Within PBEsol, orthorhombic CsAg2Cl3 (cesium silver chloride) (space group Cmcm) is found to have a mean atomic volume of 29.3 Å³/atom.
hexagonal Au2InGa2 intermetallic (space group P63/mmc) was studied in r2SCAN, where its absorption cross section per particle volume (C_abs/V) for a small sphere immersed in water, 400 to 700 nm equals 9.1 μm²/μm³ and its absorption cross section per particle volume (C_abs/V) for a small sphere immersed in water, 700 to 1350 nm equals 3.9 μm²/μm³.
Within r2SCAN+rVV10, Rb4Np3PuSe8 (space group R-3m) is found to have a Rb 4p electron count per atom (filled states) of 6.0, a rubidium 4p band centre (filled states only, valence band top at zero) of -11.82 eV, a Np 6d electron count per atom (filled states) of 1.9, a Np 5f electron count per atom (filled states) of 4.2, a neptunium 5f band centre (filled states only, valence band top at zero) of -0.71 eV and a Pu 6d electron count per atom (filled states) of 2.0.
Within r2SCAN, tetragonal FePd2Pt intermetallic (space group P4/mmm) is found to have a density of states at the Fermi energy of 0.62 per eV per atom.
Within r2SCAN, tetragonal Br1 In1 O4 Sb2 (space group P4/mmm) is found to have a cell length a of 3.737 Å and a lattice parameter c of 9.077 Å.
Within HSE06, monoclinic TlTiVCl6 (thallium titanium vanadium chloride) (space group C2/c) is found to have a largest absolute integrated magnetization in any V atomic sphere of 2.49 Bohr magnetons and a largest absolute integrated magnetization in any Ti atomic sphere of 0.84 Bohr magnetons.
Within r2SCAN, tetragonal Li2CuScO4 (lithium copper scandium oxide) (space group I-4m2) is found to have an antiferromagnetic transition temperature of 355 K, a T_ord (mean field) of 713 K, a Curie–Weiss temperature of -567 K, a spin-wave bandwidth of 431 meV and a largest spin-wave velocity of 180 km/s.
Within r2SCAN, YAgAs2 (space group Pnma) is found to have a CIE L* of 76, an a* coordinate in CIELAB color space of -3, a yellowness (b*) of 3 and a chroma (C*ab) of 4.
Within DD-RSH-CAM, Th on Na's site in K3NaTh2O6 (space group C2/c) (remark: further charges may be stable) is found to have a (1-/2-) CTL above the VBM of 6.97 eV and a (1-/2-) CTL below the CBM of 0.09 eV.
Within r2SCAN, cubic Ti2C is found to have a maximum phonon frequency of 721 cm^-1, a phonon band center of 379 cm^-1, a ΘD from the first moment of the phonon DOS of 728 K, a largest gap in the phonon spectrum of 213 cm^-1, a zero-point energy of 70.6 meV/atom and a specific heat capacity at constant volume cV (T = 298 K) of 0.520 J/(g K).
the cubic PbTiO3(110)/AlF3(10-14) interface was studied in r2SCAN+rVV10 with HSE06 band edges, where its band offset VBM(PbTiO3) − VBM(AlF3) equals 3.93 eV and its band offset CBM(PbTiO3) − CBM(AlF3) equals -4.11 eV.
Within r2SCAN, SmAg2Ge2 (space group I4/mmm) is found to have a ρλ along the worst axis of 24.6 ×10⁻¹⁶ Ω m².